According to r2SCAN meta-GGA, Li₂ZrN₂ in P3̄m1 has a cell volume V of 50.50 Å³ and a number of atoms in the cell of 5.
At the PET-OMat-S (machine-learned potential) level, CdSnSb₂ in P3m1 shows a cell volume V of 146.0 Å³, a number of atoms in the cell of 4 and a volume per atom of 36.49 Å³.
At the DFT (PBEsol) level, HfZrSe₂Te₂ in P2/m shows a cell volume V of 161.1 Å³, a number of formula units Z of 1 and a volume per atom of 26.85 Å³.
According to r2SCAN meta-GGA, SrNiMnAs2 in I-4m2 has a cell volume V (10 atoms) of 198.3 Å³ and a volume per atom of 19.83 Å³.